First-principles data

Q: What does MACE-MPA-0 (machine-learned potential) give for orthorhombic FeCo3B2 [Fmm2]?
A: The highest zone-centre vibration of the computed cell is 518.6 cm⁻¹.

Task: estimate the r²SCAN result for the 121Sb nuclear gamma resonance (NGR) spectrum of orthorhombic La2FeSbO7 [Imma].
Answer: isomer shift against InSb (Sb) 7.61 mm/s, quadrupole coupling (Sb) -5.47 mm/s, field gradient Vzz (Sb) 12.5 ×10²¹ V/m² and field gradient's asymmetry (Sb) 0.26

Task: estimate the r2SCAN + spin-orbit coupling result for tetragonal Fe14AlSi [P4/mmm].
Answer: magnetic anisotropy constant 0.084 MJ/m³, magnetic anisotropy energy 0.0070 meV per magnetic atom and spin magnetisation 2.20 T

Q: What does r²SCAN give for tetragonal HfCuSi2 [P4/nmm] ((001) biaxial strain, ε = -2.4%)?
A: The calculated band gap is 0.00 eV.

Q: What does BEEF-vdW give for rhombohedral Cd3Hg2Se2Te3 [R3m]?
A: The energy of formation is -0.33 eV/atom.

Task: estimate the vdW-DF2 result for tetragonal SnSe2 [I-42d] (ε_[110] = -4.5%, uniaxial) (remark: doubtful: it relaxed to a cell whose proportions differ from the given one's by over 8%; without LO-TO splitting).
Answer: top optical phonon 206 cm-1

Q: What does HSE give for orthorhombic Ti6CuRu2Zn3 [Cmmm]?
A: The bulk modulus is 154 GPa.

Q: What does r2SCAN+U give for monoclinic Ba16Ni15MnO32 [P2/m]?
A: The shear modulus is 30 GPa and the Young's modulus is 80 GPa.

Task: estimate the r2SCAN+rVV10 result for a cubic LaMg3(100)/tetragonal Pb2ZrTiO6(110) [perovskite (100)] stack.
Answer: shortest distance across 2.09 Å

Q: What does r²SCAN give for orthorhombic LaB2O4F [Pbca]?
A: The mean Bader basin volume (La) is 17.5 Å³, the mean Bader basin volume (B) is 1.6 Å³, the mean Bader basin volume (O) is 15.3 Å³ and the mean Bader basin volume (F) is 13.9 Å³.

Task: estimate the r2SCAN+rVV10 result for C11H16Cl2N2OPd [C2].
Answer: energy above hull 193 meV/atom, cohesive energy 4.51 eV/atom and density 1.90 g/cm³

Q: What does rev-vdW-DF2 give for monoclinic Ba2O2Te [C2/m]?
A: The energy of formation is -1.95 eV/atom.

Experiment gives CuNb2O6 (phase not stated) a density of 5.6 g/cm³.
Q: What does r²SCAN give for monoclinic CuNb2O6 [P21/c]?
A: The shear modulus is 59.3 GPa, the Young's modulus is 153 GPa, the Poisson ratio is 0.29, the density is 5.58 g/cm³, the hydrostatic bulk modulus is 115 GPa and the universal anisotropy index is 0.48.

Task: estimate the r2SCAN+rVV10 result for monoclinic In2Se3 [Cc] (T = 600 K).
Answer: lattice thermal conductivity (a) 1.2 W/(m K), lattice thermal conductivity (b) 0.84 W/(m K) and lattice thermal conductivity (c) 1.2 W/(m K)

Task: estimate the r²SCAN result for tetragonal Ca2MgZn3Al4 [P-4m2] (remark: metallic, and in good metals electrons carry most of the heat).
Answer: bulk over shear modulus 1.79, longitudinal sound speed 5.56 km/s, transverse sound speed 3.14 km/s, mean sound speed 3.50 km/s, Debye temperature 383 K and minimum lattice thermal conductivity 0.89 W/(m K)

Task: estimate the BEEF-vdW result for cubic antiperovskite Ca3SiO.
Answer: longitudinal speed of sound in a polycrystal 6.952 km/s, transverse speed of sound in a polycrystal 4.405 km/s and elastic Debye temperature 521.0 K

Q: What does r2SCAN+U give for CrZrSbO6 [P42nm]?
A: The mean spins with what they induce (Cr) is 3 μB.

Q: What does r²SCAN give for AgAuSe [C2/m]?
A: The sunlight absorbed by an opaque piece is 68 %, the daylight through a 10 nm film is 43 %, the width of hyperbolic range is 0.00 eV and the mean interband ε2 from 800 to 2500 nm is 2.3.

Q: What does r2SCAN+U+rVV10 shifted to the HSE06 gap give for K6NiCl8 [Fm-3m]?
A: The refractive index at long wavelengths is 1.55, the electronic permittivity is 2.41, the refractive index at 589 nm is 1.57, the Abbe number is 46, the onset of direct absorption at 1 per μm is 5.20 eV and the calculated onset above band gap is 0.51 eV.

Q: What does HSE give for a neutral vacancy on the Mg sublattice (14-fold site) in tetragonal Sr4Mg3Al [P4/mmm] (relative to the pure elements, supercell of 32 atoms) (remark: doubtful: it includes the strain energy of another functional's geometry)?
A: The defect formation energy is 0.58 eV.

Task: estimate the r2SCAN+D3(BJ) result for Rb2SrOsO6 [Fm-3m] (remark: doubtful).
Answer: hole mass (harmonic mean over directions) 2.925 m_e

Task: estimate the r²SCAN result for Ti2Zn3Sn [Cmmm].
Answer: volume 16.3 Å³/atom

Q: What does r2SCAN+U give for monoclinic SrCe3Ti4O12 [Pm]?
A: The electrons per atom (filled shells, O 2p) is 4.9 and the band centre from the valence band top (filled shells, O 2p) is -5.30 eV.

Task: estimate the r2SCAN+rVV10 with HSE06 band edges result for a rhombohedral KNdS2(0001)/tetragonal TbPO4(100) stack (remark: 4f levels left out).
Answer: valence offset (film less substrate) 5.90 eV and conduction offset (film less substrate) 1.07 eV